Simulation summary

PBEsol+DMFT gives rhombohedral Co8ZnCdSi6 (space group R3) an electronic heat capacity coefficient γ of 56.19 mJ/(mol K²).